- Ba4Pd4Te3Se (Imm2): HSE06 conventional cell volume 681.1 Å³, number of atoms in the cell 24, volume per atom 28.38 Å³
- mercuric fluoride (P6_3mc): r2SCAN+rVV10 conventional cell volume 166.6 Å³, number of formula units Z 4
- sulphur dioxide (P4_12_12): PBEsol (remark: doubtful) conventional cell volume (Z = 4) 238.8 Å³, volume per atom 19.90 Å³
- CsScO2 (P4/nmm): r2SCAN+rVV10 conventional cell volume 150.8 Å³, number of atoms in the cell 8
- TmMg3 (Pm-3m): rMS-RPBEl (remark: doubtful: the run may have ended in a false, metastable or unconverged electronic or spin state) conventional cell volume (Z = 1) 107.1 Å³
- TaZrSe2 (P63/mmc): BEEF-vdW conventional cell volume (8 atoms) 176.0 Å³
- Lu2PI (R-3m): r2SCAN conventional cell volume (hexagonal axes, Z = 3) 300.2 Å³
- ScPO4 (Cmcm): PBEsol conventional cell volume (24 atoms) 282.6 Å³
- AuIrS2 (R-3m): r2SCAN conventional cell volume (hexagonal axes) 230.6 Å³, number of formula units Z 3
- LaRu3B2 (P6/mmm): r2SCAN+SOC conventional cell volume 81.43 Å³, number of formula units Z 1, volume per atom 13.57 Å³
- La2OS2 (Pnma): PBE conventional cell volume (Z = 4) 467.9 Å³
- Mg4SeTe3 (Pm): PBEsol+D3 conventional cell volume 248.5 Å³, number of atoms in the cell 8
- Ni2NbSi (Pmn21): r2SCAN conventional cell volume 1007 Å³, number of formula units Z 20, volume per atom 12.59 Å³
- Ag2ZnSiTe4 (I-4): r2SCAN conventional cell volume 477.8 Å³, number of formula units Z 2, volume per atom 29.86 Å³
- Pb2Cd3SeTe4 (Cm): PET-MAD-S 1.6 (machine-learned potential) conventional cell volume 746.4 Å³, number of atoms in the cell 20, volume per atom 37.32 Å³
- SrGeO4H2 (I-42d): r2SCAN conventional cell volume 361.0 Å³, number of atoms in the cell 32
- Li2Ca2BN3 (P6_3/mmc): r2SCAN conventional cell volume (16 atoms) 228.5 Å³
- B6N3AsP2 (Cm): MACE-MPA-0 (machine-learned potential) conventional cell volume (24 atoms) 221.3 Å³, volume per atom 9.221 Å³
- bismuth selenoiodide (Pnma): r2SCAN+D3 conventional cell volume 398.9 Å³, number of formula units Z 4, volume per atom 33.24 Å³
- Nb6W5Ni (Immm): PBEsol conventional cell volume 387.9 Å³, number of atoms in the cell 24
- TaW3S7Te (P3m1): r2SCAN+D3(BJ) conventional cell volume (12 atoms) 229.6 Å³, volume per atom 19.14 Å³
- YbLuO2Cl2 (P2/m): rev-vdW-DF2 conventional cell volume (Z = 2) 218.7 Å³
- MgTaVO2F8 (Cm): rVV10 conventional cell volume 390.8 Å³, number of atoms in the cell 26
- TiZr2S5Se (Cm): rev-vdW-DF2 conventional cell volume (Z = 2) 390.9 Å³
- InTaCl8 (P2): PBE+D3(BJ) conventional cell volume 278.4 Å³, number of formula units Z 1
- KV3O7 (Pmmn): r2SCAN conventional cell volume 319.4 Å³, number of atoms in the cell 22
- VMoAl3Si (C2): r2SCAN conventional cell volume 175.2 Å³, number of atoms in the cell 12, volume per atom 14.60 Å³
- CrIr3 (Pm-3m): r2SCAN conventional cell volume (Z = 1) 55.13 Å³
- HfRhSn (F-43m): r2SCAN conventional cell volume 250.2 Å³, number of formula units Z 4
- sodium orthoborate (Cmc2_1): r2SCAN conventional cell volume (28 atoms) 332.1 Å³
- PbSiP2 (R3m): PBE+rVV10L conventional cell volume (hexagonal axes) 316.9 Å³, number of atoms in the cell 12
- Cr3WSb4 (P2/m): PBEsol conventional cell volume 157.4 Å³, number of atoms in the cell 8